RuSrBaO₄ (I4mm, #107) by r2SCAN meta-GGA → G 67 GPa, elastic modulus (E) 173 GPa
Zn₃Mg₂Sr (Cmcm, #63) by r2SCAN meta-GGA → Zn 3d orbital occupancy per atom 10, occupied Zn 3d band centre relative to E_F -7.41 eV